* PbCdSSe [R3m, No. 160]: LDA unit-cell volume (hexagonal axes, 12 atoms) 280.4 Å³
* UAm₂N₄ [Pbam, No. 55]: r²SCAN unit-cell volume (14 atoms) 207.8 Å³
* Fe₃NiP₂ [P6̄2m, No. 189]: r²SCAN unit-cell volume (18 atoms) 198.4 Å³, volume per atom 11.02 Å³
* MgHg₄STe₄ [Imm2, No. 44]: HISS unit-cell volume (20 atoms) 641.4 Å³, volume per atom 32.07 Å³
* CuSnSiP₃ [Cm, No. 8]: PET-OMat-S (machine-learned potential) unit-cell volume 491.2 Å³, number of atoms in the cell 24
* K₂AgFeF₆ [Fm3̄m, No. 225]: CHGNet 0.3.0 (machine-learned potential) unit-cell volume 671.7 Å³, number of formula units Z 4
* CuHfN2 [P3m1]: PET-MAD-S 1.6 (machine-learned potential) unit-cell volume (Z = 1) 46.06 Å³
* Ba₂Pt₂PbGe [P2₁, No. 4]: r²SCAN unit-cell volume (12 atoms) 348.6 Å³
* rubidium tin bromide [Pm3̄m, No. 221]: PET-OMat-S (machine-learned potential) unit-cell volume 202.9 Å³, number of atoms in the cell 5, volume per atom 40.59 Å³
* Ba₃CoN₃ [P6₃/m, No. 176]: r²SCAN unit-cell volume (14 atoms) 319.8 Å³
* TaTi₃C₄ [Pm3̄m, No. 221]: MACE-MPA-0 (machine-learned potential) unit-cell volume 83.42 Å³, number of formula units Z 1
* TiNb [Fd3̄m, No. 227]: PBEsol unit-cell volume (16 atoms) 272.0 Å³, volume per atom 17.00 Å³
* HfMoN2 [P-6m2]: PBE unit-cell volume (4 atoms) 50.88 Å³
* copper [Fm3̄m, No. 225]: LDA unit-cell volume (4 atoms) 43.13 Å³
* HfRe [Pm3̄m, No. 221]: SevenNet-0 (machine-learned potential) unit-cell volume 35.39 Å³, number of atoms in the cell 2
* Ca2MnCoSi2 [P-4m2]: r²SCAN unit-cell volume 116.3 Å³, number of formula units Z 1, volume per atom 19.39 Å³
* SrBeSi [Pnma]: PBEsol unit-cell volume 261.1 Å³, number of formula units Z 4
* wurtzite HgSe [P63mc]: r²SCAN (remark: doubtful: two programs disagree under PBEsol) unit-cell volume 118.9 Å³, number of formula units Z 2
* ZrNb₅N₆ [P6̄m2, No. 187]: r²SCAN unit-cell volume 130.3 Å³, number of atoms in the cell 12
* Zr₇Co₂Rh₂ [Imm2, No. 44]: r²SCAN unit-cell volume 418.4 Å³, number of formula units Z 2
* tricopper silicide [Fm3̄m, No. 225]: HSE06 unit-cell volume (16 atoms) 192.9 Å³
* niobium disulfide [R3̄m, No. 166]: r2SCAN+D3(BJ) unit-cell volume (hexagonal axes) 178.4 Å³, number of atoms in the cell 9, volume per atom 19.82 Å³
* MnPd₄Cu₃Ni [Fmm2, No. 42]: r²SCAN unit-cell volume 478.7 Å³, number of formula units Z 4
* TaTiN [P3̄m1, No. 164]: r²SCAN unit-cell volume 76.86 Å³, number of atoms in the cell 6, volume per atom 12.81 Å³